{"compound": "Eu(TeO₃)Cl", "space_group": "Pnma", "method": "r²SCAN", "sizes of spin moments (with spin-orbit coupling, Eu) [μB]": 5.90, "net spin moment (with spin-orbit coupling) [μB per formula unit]": 5.98}
{"compound": "Rh₂PtGe", "space_group": "Cmcm", "method": "r²SCAN", "sizes of spin moments (with spin-orbit coupling, Rh) [μB]": 0.29, "sizes of spin moments (with spin-orbit coupling, Pt) [μB]": 0.16, "net spin moment (with spin-orbit coupling) [μB per formula unit]": 0.72}
{"compound": "VPt₆Ag", "space_group": "P4/mmm", "method": "r²SCAN", "sizes of spin moments (with spin-orbit coupling, V) [μB]": 1.22}
{"compound": "FeTeSe", "space_group": "Pmn2₁", "method": "r²SCAN", "sizes of spin moments (with spin-orbit coupling, Fe) [μB]": 3.17}
{"compound": "LaCeAg₂O₂Te₂", "space_group": "P4mm", "method": "r²SCAN", "sizes of spin moments (with spin-orbit coupling, Ce) [μB]": 0.89}
{"compound": "NaNpO₂(CO₃)", "space_group": "Pmn2₁", "method": "r2SCAN+U", "sizes of spin moments (with spin-orbit coupling, Np) [μB]": 1.50, "net spin moment (with spin-orbit coupling) [μB per formula unit]": 1.93}
{"compound": "NpTe2Br2", "space_group": "C2/m", "method": "r2SCAN+rVV10", "sizes of spin moments (with spin-orbit coupling, Np) [μB]": 3.30}
{"compound": "HgNiO₂", "space_group": "R3̄m", "method": "r2SCAN+U", "sizes of spin moments (with spin-orbit coupling, Ni) [μB]": 1.69}
{"compound": "BaSrRh₂Sn₂", "space_group": "P4mm", "method": "r²SCAN", "sizes of spin moments (with spin-orbit coupling, Rh) [μB]": 0.18, "net spin moment (with spin-orbit coupling) [μB per formula unit]": 0.44}
{"compound": "Ti₂FePt₂CuAl₂", "space_group": "P4̄m2", "method": "r²SCAN", "sizes of spin moments (with spin-orbit coupling, Fe) [μB]": 2.21}
{"compound": "Tl₃BiNp₂O₉", "space_group": "P3̄m1", "method": "r2SCAN+U", "sizes of spin moments (with spin-orbit coupling, Np) [μB]": 1.02}
{"compound": "YScSbSe", "space_group": "R3m", "method": "r2SCAN+rVV10", "sizes of spin moments (with spin-orbit coupling, Y) [μB]": 0.18, "net spin moment (with spin-orbit coupling) [μB per formula unit]": 0.66}
{"compound": "Rb₂WCl₂F₄", "space_group": "C2/m", "method": "r2SCAN+U", "sizes of spin moments (with spin-orbit coupling, W) [μB]": 0.88}
{"compound": "Ti₂TaAuC", "space_group": "P4/mmm", "method": "r²SCAN", "sizes of spin moments (with spin-orbit coupling, Ti) [μB]": 0.24, "net spin moment (with spin-orbit coupling) [μB per formula unit]": 0.98}
{"compound": "FePt6Ag", "space_group": "P4/mmm", "method": "r²SCAN", "sizes of spin moments (with spin-orbit coupling, Fe) [μB]": 3.54, "net spin moment (with spin-orbit coupling) [μB per formula unit]": 4.67}
{"compound": "Tl₂PbCrCl₆", "space_group": "P1̄", "method": "r2SCAN+U+rVV10", "sizes of spin moments (with spin-orbit coupling, Cr) [μB]": 3.42}
{"compound": "RbAgPuCl₅", "space_group": "C2/c", "method": "r2SCAN+U", "sizes of spin moments (with spin-orbit coupling, Pu) [μB]": 4.57, "net spin moment (with spin-orbit coupling) [μB per formula unit]": 4.86}
{"compound": "K2LiUBr6", "space_group": "Fm-3m", "method": "r2SCAN+U", "sizes of spin moments (with spin-orbit coupling, U) [μB]": 2.66, "net spin moment (with spin-orbit coupling) [μB per formula unit]": 2.90}
{"compound": "K2CaAtO6", "space_group": "Fm-3m", "method": "r²SCAN", "sizes of spin moments (with spin-orbit coupling, O) [μB]": 0.16, "net spin moment (with spin-orbit coupling) [μB per formula unit]": 1.00}
{"compound": "LaUSe4", "space_group": "C2/m", "method": "r2SCAN+rVV10", "sizes of spin moments (with spin-orbit coupling, U) [μB]": 1.22}
{"compound": "Hf4Mn3Rh", "space_group": "P2/m", "method": "r²SCAN", "sizes of spin moments (with spin-orbit coupling, Rh) [μB]": 0.19}
{"compound": "Na₂NpS₃", "space_group": "C2/m", "method": "r²SCAN", "sizes of spin moments (with spin-orbit coupling, Np) [μB]": 2.77}